{"compound": "geikielite (MgTiO₃)", "measured": "refractive index 2.19 (geikielite (hexagonal), mean index)", "method": "HSE06 hybrid DFT", "ε_inf": 4.12, "refr. index": 2.03, "birefringence Δn": 0.236, "optical reflectivity at photon energies below E_g": 0.115, "optical polarizability [Å³ per formula unit]": 6.22}
{"compound": "chalcopyrite BeSnN₂", "method": "r2SCAN meta-GGA", "ε_inf": 6.12, "ionic contribution to the dielectric constant": 5.48, "refr. index": 2.47, "birefringence Δn": 0.045, "optical reflectivity at photon energies below E_g": 0.180, "optical polarizability [Å³ per formula unit]": 6.63}